{"formula": "In3AlS4", "sg": "I-42m", "xc": "PET-OMat-S (machine-learned potential)", "unit cell volume [Å³]": 403.0, "number of formula units Z": 2}
{"formula": "GaO6TaTi", "sg": "P42nm, no. 102", "xc": "DFT-HSE06", "unit cell volume [Å³]": 191.5, "number of atoms in the cell": 18}